DFT results

| formula | symmetry | theory | result |
|---|---|---|---|
| Ti$_{3}$Ta$_{2}$ | P3m1 | PET-OMAD-S (machine-learned potential) | volume of the unit cell 173.0 Å³; number of atoms in the cell 10 |
| B$_{2}$PSb | R3m | r2SCAN+D4 | conventional cell volume (hexagonal axes, 12 atoms) 176.2 Å³ |